{"formula": "NaHV2O6", "sg": "R3", "xc": "PET-MAD-S 1.6+D3(BJ) (machine-learned potential)", "cell volume V (hexagonal axes) [Å³]": 315.6, "number of formula units Z": 3}
{"formula": "C8H9NSe", "sg": "P-1", "xc": "PET-OMat-S+D3(BJ) (machine-learned potential)", "cell volume V (38 atoms) [Å³]": 386.6}
{"formula": "InAl4Sb5", "sg": "R3m", "xc": "DFT (r2SCAN)", "cell volume V (hexagonal axes) [Å³]": 916.4, "number of formula units Z": 3}
{"formula": "Hf24SnGe7O64", "sg": "P-42m", "xc": "DFT (r2SCAN)", "cell volume V [Å³]": 1043, "number of formula units Z": 1}
{"formula": "La2PdIn3", "sg": "Pmm2", "xc": "DFT (r2SCAN)", "cell volume V (6 atoms) [Å³]": 162.2}
{"formula": "Mn2CrSbO6", "sg": "P-1", "xc": "r2SCAN+U", "cell volume V (20 atoms) [Å³]": 227.4, "volume per atom [Å³]": 11.37}
{"formula": "Yb3Pt3TlPb2", "sg": "Amm2", "xc": "DFT (r2SCAN)", "cell volume V (Z = 2) [Å³]": 405.9, "volume per atom [Å³]": 22.55}
{"formula": "Bi4GeTe7", "sg": "P-3m1", "xc": "optB88-vdW", "cell volume V [Å³]": 411.0, "number of formula units Z": 1, "volume per atom [Å³]": 34.25}
{"formula": "Sr2ScSbO6", "sg": "I4/m", "xc": "DFT (r2SCAN)", "cell volume V [Å³]": 260.6, "number of atoms in the cell": 20}
{"formula": "3R graphite (C)", "xc": "GFN1-xTB (tight binding)", "cell volume V (hexagonal axes, 6 atoms) [Å³]": 51.26}
{"formula": "Hg2CdTe2S", "sg": "Cmc2_1", "xc": "SCAN", "cell volume V [Å³]": 746.2, "number of atoms in the cell": 24}
{"formula": "SrN", "sg": "C2/m", "xc": "r2SCAN+D3(BJ)", "cell volume V (16 atoms) [Å³]": 336.5}
{"formula": "AgAlGe2O6", "sg": "R-3", "xc": "DFT (PBEsol)", "cell volume V (hexagonal axes, Z = 3) [Å³]": 374.0}
{"formula": "TaCoNi2", "sg": "P4/mmm", "xc": "DFT (r2SCAN)", "cell volume V (Z = 1) [Å³]": 47.44}
{"formula": "Ga2Te5", "sg": "I4/m", "xc": "DFT (r2SCAN)", "cell volume V [Å³]": 459.6, "number of formula units Z": 2, "volume per atom [Å³]": 32.83}
{"formula": "BSb", "sg": "P42/mnm", "xc": "DFT (PBEsol)", "cell volume V (8 atoms) [Å³]": 151.3, "volume per atom [Å³]": 18.91}
{"formula": "SnSe", "sg": "R-3m", "xc": "optB88-vdW", "cell volume V (hexagonal axes, Z = 6) [Å³]": 368.1}
{"formula": "Mo8SiGe3", "sg": "P422", "xc": "DFT (r2SCAN)", "cell volume V [Å³]": 180.9, "number of formula units Z": 1}
{"formula": "ScAgSe2", "sg": "P3m1", "xc": "DFT (r2SCAN)", "cell volume V (4 atoms) [Å³]": 95.31, "volume per atom [Å³]": 23.83}
{"formula": "Cd2Ag3In3", "sg": "P-6m2", "xc": "BLYP", "cell volume V (Z = 1) [Å³]": 199.3}
{"formula": "VCr", "sg": "Pm-3m", "xc": "SCAN", "cell volume V (2 atoms) [Å³]": 24.04, "volume per atom [Å³]": 12.02}
{"formula": "LaMg9Pd3", "sg": "C2/m", "xc": "DFT (r2SCAN)", "cell volume V [Å³]": 532.7, "number of atoms in the cell": 26}
{"formula": "CaV3O8", "sg": "P2_1/m", "xc": "DFT (r2SCAN)", "cell volume V [Å³]": 300.5, "number of atoms in the cell": 24}
{"formula": "Sr3CoVO7", "sg": "Aea2", "xc": "PBE+U", "cell volume V (48 atoms) [Å³]": 628.3}
{"formula": "Sn2VF6", "sg": "C2/m", "xc": "r2SCAN+U+rVV10", "cell volume V (18 atoms) [Å³]": 262.8}
{"formula": "MgRuB2", "sg": "Pnma", "xc": "DFT (r2SCAN)", "cell volume V [Å³]": 174.1, "number of formula units Z": 4}
{"formula": "rhombohedral Bi2Te3", "sg": "R-3m", "xc": "r2SCAN+D3(BJ)", "cell volume V (hexagonal axes) [Å³]": 524.2, "number of atoms in the cell": 15}
{"formula": "TlAlPo2", "sg": "I4/mcm", "xc": "rSCAN", "cell volume V (Z = 4) [Å³]": 545.8}
{"formula": "CaAg2Si2", "sg": "I4/mmm", "xc": "SevenNet-0 (machine-learned potential)", "cell volume V (Z = 2) [Å³]": 195.2}
{"formula": "Sc6In2B", "sg": "Fm-3m", "xc": "DFT (r2SCAN)", "cell volume V [Å³]": 779.8, "number of formula units Z": 4}
{"formula": "InGaSSe", "sg": "R3m", "xc": "PBE+D3(BJ)", "cell volume V (hexagonal axes, 12 atoms) [Å³]": 302.4, "volume per atom [Å³]": 25.20}
{"formula": "Ti2N2S", "sg": "Cmc21", "xc": "DFT (r2SCAN)", "cell volume V [Å³]": 360.9, "number of formula units Z": 4}